Computed values

SrLa2S2F4 (I4/mmm) (-0.5% biaxial strain in the (001) plane) was studied in HISS+SOC, where its volume equals 17.9 Å³ per atom.
Within DFT (LDA), CoNi2Zn (No. 123) is found to have a density of states within about 0.2 eV of the Fermi level of 1.379 states/eV per atom, a mean Fermi velocity of 2.001 10⁵ m/s, a spin polarisation near the Fermi level of -64.72 %, a shear modulus (Hill average) of 72.72 GPa, a Young's modulus (Hill average) of 196.3 GPa and an elastic constant C11 of 254.1 GPa.